LaCoIn [C2/m]
functional: r²SCAN
density ρ: 7.67 g/cm^3

YMnCo4 [P-6m2]
functional: r²SCAN
density ρ: 7.37 g/cm^3
decomposition energy ΔE_d (compound minus competing phases): 26 meV per atom
crystal binding energy relative to isolated atoms: 4.49 eV/atom
DOS at the Fermi level: 0.53 per eV per atom

Ga2RuO6 [P321]
functional: r²SCAN
density ρ: 6.17 g/cm^3
decomposition energy ΔE_d (compound minus competing phases): 86 meV per atom
crystal binding energy relative to isolated atoms: 4.70 eV/atom
DOS at the Fermi level: 0.24 per eV per atom

lithium ruthenate [C2/m]
functional: r²SCAN
density ρ: 5.18 g/cm^3
decomposition energy ΔE_d (compound minus competing phases): -7 meV per atom
crystal binding energy relative to isolated atoms: 4.71 eV/atom
DOS at the Fermi level: 0.02 per eV per atom

Na3AgSn2S6 [C2/m]
functional: r2SCAN+rVV10
density ρ: 4.09 g/cm^3
decomposition energy ΔE_d (compound minus competing phases): 9 meV per atom
crystal binding energy relative to isolated atoms: 3.52 eV/atom

Th3Ga2P2 [R-3m]
functional: r²SCAN
density ρ: 8.86 g/cm^3
decomposition energy ΔE_d (compound minus competing phases): 20 meV per atom
crystal binding energy relative to isolated atoms: 5.62 eV/atom
DOS at the Fermi level: 0.48 per eV per atom

OsSn [P213]
functional: r²SCAN
density ρ: 14.71 g/cm^3
mean nearest-neighbour (NN) spacing: 2.687 angstrom
lattice constant a: 5.187 angstrom
average of the 4 shortest interatomic distances from the Sn site: 2.688 angstrom

amorphous 51ZnO–30SiO2–19WO3 (mol%)
functional: r2SCAN+rVV10
remark: a learned potential made the glass
density ρ: 4.77 g/cm^3